| Formula | Symmetry | Theory | Remark | Result |
|---|---|---|---|---|
| CaAgAs2 | P4/nmm | HSE | doubtful: it relaxed to a cell whose proportions differ from the given one's by over 8% | cell volume V (Z = 2) 174.8 Å³ |
| V₅O₁₂ | P2₁/c | r2SCAN+U | - | cell volume V (Z = 4) 1000 Å³ |